1. Y₆As₅Bi [C2/m]: DFT (PBEsol) density of states within about 0.4 eV of the Fermi level 0.155 states/eV per atom
2. CaPtPdIn [F-43m], Cd substituting for Ca, 1 in 8: DFT (PBEsol) density of states within about 0.4 eV of the Fermi level 0.441 states/eV per atom
3. hafnium nitride [P6₃/mmc]: r²SCAN+SOC density of states within about 0.4 eV of the Fermi level 0.234 states/eV per atom
4. NdCd₂Mg [Fm-3m]: HSE12 (remark: doubtful: the run may have ended in a false, metastable or unconverged electronic or spin state) density of states within about 0.4 eV of the Fermi level 1.090 states/eV per atom, spin polarisation near the Fermi level 52.14 %, largest spin moment on one atom 3.748 μB
5. TaTi₂Zr₃N₆ [C2/m], P at the N position (P_N) (site 2 of 2), on 1 of 18 sublattice sites: hybrid DFT (HSE06) density of states within about 0.4 eV of the Fermi level 0.330 states/eV per atom
6. Al₂NbHf₅C₄ [P3m1]: DFT-LDA density of states within about 0.4 eV of the Fermi level 0.281 states/eV per atom
7. V₂MgO₄ [I4₁/amd], Mn at the vanadium position (Mn_V), on 1 of 8 sublattice sites: DFT-LDA (remark: not the ground state) density of states within about 0.4 eV of the Fermi level 0.677 states/eV per atom, spin polarisation near the Fermi level 70.36 %, net spin moment of the cell 17.07 μB, largest spin moment on one atom 3.885 μB
8. TaNi [P4/nmm], Mo substituting for Ta, 1 in 16: hybrid DFT (HSE06) density of states within about 0.4 eV of the Fermi level 0.415 states/eV per atom
9. IrHf₆Sb₂ [P31m]: optB88-vdW density of states within about 0.4 eV of the Fermi level 0.661 states/eV per atom
10. Cu₄As₆N₁₂O [I-43m], in the Cu₄P₆N₁₂O lattice: DFT (r2SCAN) density of states within about 0.4 eV of the Fermi level 0.449 states/eV per atom
11. GaIn₂Ti₉N₃ [P-3m1]: DFT-LDA density of states within about 0.4 eV of the Fermi level 1.107 states/eV per atom
12. ZnCa₄Sr₃ [P4/mmm], neutral Ca-on-Sr antisite defect (Ca_Sr) (site 1 of 2), simulation box of 32 atoms: r²SCAN+D3(BJ)-ATM density of states within about 0.4 eV of the Fermi level 1.083 states/eV per atom
13. Co₆Ti₂ZrSc₃ [Cmmm]: DFT (r2SCAN) (remark: doubtful) density of states within about 0.4 eV of the Fermi level 0.405 states/eV per atom, spin polarisation near the Fermi level 53.08 %, highest zone-centre vibration of the computed cell 301.4 cm⁻¹, largest spin moment on one atom 1.279 μB, energy of mixing from ScTiCo2 and ScZrCo2 in the P4/mmm structure 10.56 meV/atom
14. ZrLaGe [P4/nmm], neutral La interstitial (Laᵢ), simulation box of 24 atoms: vdW-DF3-opt2 density of states within about 0.4 eV of the Fermi level 0.963 states/eV per atom
15. SnSr₄P [P4/mmm], neutral missing P atom (v_P), simulation box of 24 atoms: r²SCAN+SOC density of states within about 0.4 eV of the Fermi level 0.461 states/eV per atom
16. La2PdCu3As4 [P-4m2], neutral Pd-on-Cu antisite (5-fold site), 30-atom cell: HISS density of states within about 0.4 eV of the Fermi level 0.242 states/eV per atom